First-principles data

| Compound | Symmetry | Functional | Cell volume V (5 atoms) [Å³] | Volume per atom [Å³] |
|---|---|---|---|---|
| Ti3InN | Pm-3m | r2SCAN | 73.75 | 14.75 |